{"formula": "HfNaRbCl6", "sg": "P-31c", "xc": "r2SCAN+rVV10", "electron mass (in the ab plane) [m_e]": 13, "electron mass (along c) [m_e]": 17}
{"formula": "LiFePtO4", "sg": "Imma", "xc": "r2SCAN+U", "electron mass (along b) [m_e]": 1.7, "electron mass (along c) [m_e]": 2.6, "electron mass (along a) [m_e]": 5.0}
{"formula": "Rh2PtK2O6", "sg": "C2/m", "xc": "DFT-r2SCAN", "electron mass (at 4° from a) [m_e]": 1.2, "electron mass (along b) [m_e]": 1.7, "electron mass (at 4° from the normal to the ab plane) [m_e]": 3.3}
{"formula": "C6H20Cl4N4", "sg": "C2/m", "xc": "r2SCAN+rVV10", "electron mass (at 4° from the normal to the bc plane) [m_e]": 2.8, "electron mass (along b) [m_e]": 4.8, "electron mass (at 4° from c) [m_e]": 11}
{"formula": "ZnFrBr3", "sg": "C2/m", "xc": "r2SCAN+rVV10", "electron mass (at 23° from the normal to the ab plane) [m_e]": 0.38, "electron mass (across that direction) [m_e]": 0.33}
{"formula": "NbCs2I4F2", "sg": "I4/mmm", "xc": "r2SCAN+rVV10", "electron mass (in the ab plane) [m_e]": 24, "electron mass (along c) [m_e]": 16}
{"formula": "PbLi2F6", "sg": "P-31m", "xc": "DFT-r2SCAN", "electron mass (in the ab plane) [m_e]": 0.96, "electron mass (along c) [m_e]": 0.89}
{"formula": "C13H8CuF3N2Se", "sg": "C2/m", "xc": "r2SCAN+rVV10", "electron mass (at 9° from [10−1]) [m_e]": 0.99, "electron mass (at 5° from [101]) [m_e]": 3.6}
{"formula": "C24H32Br2N4O6", "sg": "P-1", "xc": "r2SCAN+rVV10", "electron mass (along a) [m_e]": 3.0, "electron mass (at 12° from the normal to the ac plane) [m_e]": 33}
{"formula": "ErDy2Tl3Te6", "sg": "C2/m", "xc": "r2SCAN+rVV10", "electron mass (along a) [m_e]": 0.38, "electron mass (along b) [m_e]": 0.39, "electron mass (normal to the ab plane) [m_e]": 4.4}
{"formula": "NbAgBaS4", "sg": "P21/m", "xc": "r2SCAN+rVV10", "electron mass (at 9° from the normal to the ab plane) [m_e]": 2.2, "electron mass (along b) [m_e]": 2.8, "electron mass (at 9° from a) [m_e]": 3.9}
{"formula": "C12H18IN", "sg": "P21", "xc": "r2SCAN+rVV10", "electron mass (along b) [m_e]": 3.8, "electron mass (at 3° from the normal to the bc plane) [m_e]": 8.1, "electron mass (at 3° from c) [m_e]": 15}
{"formula": "ZnK3H5", "sg": "I4/mcm", "xc": "DFT-r2SCAN", "electron mass (in the ab plane) [m_e]": 1.1, "electron mass (along c) [m_e]": 0.53}
{"formula": "AlZnRbAs2", "sg": "Cmme", "xc": "r2SCAN+rVV10", "electron mass (along c) [m_e]": 0.23, "electron mass (along a) [m_e]": 0.24, "electron mass (along b) [m_e]": 2.9}
{"formula": "NaHSeO4", "sg": "P21/c", "xc": "DFT-r2SCAN", "electron mass (along b) [m_e]": 0.62, "electron mass (at 15° from the normal to the bc plane) [m_e]": 0.64, "electron mass (at 15° from c) [m_e]": 0.67}
{"formula": "VLiCs2Se4", "sg": "Fddd", "xc": "r2SCAN+rVV10", "electron mass (along a) [m_e]": 1.2, "electron mass (along b) [m_e]": 2.2, "electron mass (along c) [m_e]": 3.6}
{"formula": "InAg2YO4", "sg": "P-3m1", "xc": "DFT-r2SCAN", "electron mass (in the ab plane) [m_e]": 0.37, "electron mass (along c) [m_e]": 0.54}
{"formula": "FeNaP2O8", "sg": "P-1", "xc": "r2SCAN+U", "electron mass (along a) [m_e]": 9.6}
{"formula": "PaBeSrN3", "sg": "P21/m", "xc": "DFT-r2SCAN", "electron mass (along b) [m_e]": 1.4, "electron mass (at 10° from [10−1]) [m_e]": 2.3, "electron mass (at 8° from [101]) [m_e]": 9.2}
{"formula": "EuPSe3", "sg": "P21/c", "xc": "r2SCAN+rVV10", "electron mass (at 10° from the normal to the bc plane) [m_e]": 0.53, "electron mass (at 10° from c) [m_e]": 1.9, "electron mass (along b) [m_e]": 2.8}
{"formula": "ScRbGeSe3", "sg": "P21/m", "xc": "r2SCAN+rVV10", "electron mass (along b) [m_e]": 0.16, "electron mass (at 14° from a) [m_e]": 1.4, "electron mass (at 14° from the normal to the ab plane) [m_e]": 5.3}
{"formula": "C16H16N4O3", "sg": "P-1", "xc": "r2SCAN+rVV10", "electron mass (at 2° from a) [m_e]": 17}
{"formula": "CrPrO3", "sg": "Pnma", "xc": "r2SCAN+U", "electron mass (along b) [m_e]": 0.77, "electron mass (along c) [m_e]": 1.4, "electron mass (along a) [m_e]": 1.4}
{"formula": "C6H16Br6N4O4Re", "sg": "P-1", "xc": "r2SCAN+rVV10", "electron mass (at 17° from a) [m_e]": 3.7, "electron mass (at 22° from b) [m_e]": 5.0, "electron mass (normal to the ab plane) [m_e]": 34}